Computed values

r²SCAN with HSE06 band edges run on magnesia (MgO), hafnium at the magnesium position finished: unpaired electrons (charge +2) = 0.00, unpaired electrons (charge +1) = 1, unpaired electrons (charge 0) = 2
r²SCAN with HSE06 band edges run on BaAlNbO5 in C2/c, Ti on Nb's site (remark: further charges may be stable) finished: unpaired electrons (charge +2) = 1, unpaired electrons (charge +1) = 0.00, unpaired electrons (charge -1) = 0.00
r²SCAN with HSE06 band edges run on Bi₄V₂O₁₁ in Cm, monoclinic, interstitial hydrogen atom (remark: further charges may be stable; The perfect crystal gains by a distortion that a defect or a carrier set off in another calculation, so it is probably unstable at 0 K, and these numbers are for the undistorted form) finished: unpaired electrons (charge +1) = 0.00, unpaired electrons (charge 0) = 1
r²SCAN with HSE06 band edges run on alpha-quartz GeO2 in P3121, Al on Ge's site finished: unpaired electrons (charge +1) = 0.00, unpaired electrons (charge 0) = 1, unpaired electrons (charge -1) = 0.00
r²SCAN with HSE06 band edges run on Li2ScIO6 in R3, N on O's site, site 9b at 0.01 0.38 0.45 finished: unpaired electrons (charge +1) = 2, unpaired electrons (charge 0) = 1, unpaired electrons (charge -1) = 0.00
r²SCAN with HSE06 band edges run on MgGa2GeN4 in I-42m, Mg vacancy finished: unpaired electrons (charge -1) = 1, unpaired electrons (charge -2) = 0.00
r²SCAN with HSE06 band edges run on hafnium zirconate (HfZrO₄) in P1̄, triclinic, native oxygen interstitial finished: unpaired electrons (charge +2) = 0.00, unpaired electrons (charge +1) = 1, unpaired electrons (charge 0) = 0.00, unpaired electrons (charge -2) = 0.00
r²SCAN with HSE06 band edges run on NASICON-type RbSn₂(PO₄)₃, aluminum at the tin position, site 6c at 0 0 0.15 (remark: further charges may be stable) finished: unpaired electrons (charge 0) = 1, unpaired electrons (charge -1) = 0.00
r²SCAN with HSE06 band edges run on Ba₃Al₄O₉ in P1̄, triclinic, native barium interstitial (remark: further charges may be stable) finished: unpaired electrons (charge +2) = 0.00, unpaired electrons (charge +1) = 1
r²SCAN with HSE06 band edges run on Zn₂GaO₂N in Cmc2₁, orthorhombic, nitrogen-on-oxygen antisite finished: unpaired electrons (charge 0) = 1, unpaired electrons (charge -1) = 0.00
r²SCAN with HSE06 band edges run on dimagnesium silicate (Mg₂SiO₄) in P3̄m1, trigonal, nitrogen at the oxygen position, site 2d at 1/3 2/3 0.73 finished: unpaired electrons (charge +1) = 2, unpaired electrons (charge 0) = 1, unpaired electrons (charge -1) = 0.00
r²SCAN with HSE06 band edges run on BaGa(BO3)F2 in P63/m, S on F's site (remark: further charges may be stable) finished: unpaired electrons (charge +3) = 0.00, unpaired electrons (charge +1) = 0.00, unpaired electrons (charge 0) = 1, unpaired electrons (charge -1) = 0.00
r²SCAN with HSE06 band edges run on CdZnS₂ in Pna2₁, orthorhombic, indium at the cadmium position (remark: further charges may be stable) finished: unpaired electrons (charge +1) = 0.00, unpaired electrons (charge 0) = 1
r²SCAN with HSE06 band edges run on orthorhombic dicalcium germanide, native germanium interstitial finished: unpaired electrons (charge +1) = 1, unpaired electrons (charge 0) = 2, unpaired electrons (charge -1) = 1, unpaired electrons (charge -2) = 0.00
r²SCAN with HSE06 band edges run on Ag₂BeGeSe₄ in I4̄, tetragonal, antimony at the germanium position finished: unpaired electrons (charge +1) = 0.00, unpaired electrons (charge 0) = 1, unpaired electrons (charge -1) = 0.00
r²SCAN with HSE06 band edges run on Lu4Zr3O12 in P1, Nb on Zr's site, site 1a at 0.39 0.69 0.86 finished: unpaired electrons (charge +1) = 0.00, unpaired electrons (charge 0) = 1, unpaired electrons (charge -1) = 2, unpaired electrons (charge -2) = 1
r²SCAN with HSE06 band edges run on AgCd₂AlS₄ in I4̄2m, tetragonal, iron at the aluminum position finished: unpaired electrons (charge 0) = 5, unpaired electrons (charge -1) = 4
r²SCAN with HSE06 band edges run on RbNa₂BO₃ in Pmmn, orthorhombic, native boron interstitial (remark: further charges may be stable) finished: unpaired electrons (charge +3) = 0.00, unpaired electrons (charge 0) = 1, unpaired electrons (charge -1) = 0.00
r²SCAN+rVV10 with HSE06 band edges run on Mg₃Se₂S in Cc, monoclinic, iron at the magnesium position, site 4a at 0.0 0.24 0.51 finished: unpaired electrons (charge +1) = 5, unpaired electrons (charge 0) = 4, unpaired electrons (charge -1) = 3
r²SCAN with HSE06 band edges run on Zn₃InGaO₆ in R3m, rhombohedral, magnesium at the gallium position (remark: further charges may be stable) finished: unpaired electrons (charge 0) = 1, unpaired electrons (charge -1) = 0.00
r²SCAN+rVV10 with HSE06 band edges run on barium triselenide (BaSe₃) in P4̄2₁m, tetragonal, iodine at the selenium position, site 4e at 0.19 0.69 0.48 finished: unpaired electrons (charge +1) = 0.00, unpaired electrons (charge 0) = 1, unpaired electrons (charge -1) = 0.00
r²SCAN with HSE06 band edges run on In2Ti2O7 in C2/m, interstitial Ti finished: unpaired electrons (charge +4) = 0.00, unpaired electrons (charge +3) = 1, unpaired electrons (charge +2) = 0.00, unpaired electrons (charge +1) = 1, unpaired electrons (charge 0) = 2
r²SCAN with HSE06 band edges run on zircon-type ScAsO4 in I41/amd, N on O's site (remark: further charges may be stable) finished: unpaired electrons (charge +3) = 0.00, unpaired electrons (charge +2) = 1, unpaired electrons (charge +1) = 0.00, unpaired electrons (charge 0) = 1, unpaired electrons (charge -1) = 0.00
r²SCAN with HSE06 band edges run on tetragonal barium molybdate(VI), missing oxygen atom (remark: further charges may be stable) finished: unpaired electrons (charge +2) = 0.00, unpaired electrons (charge 0) = 0.00, unpaired electrons (charge -1) = 1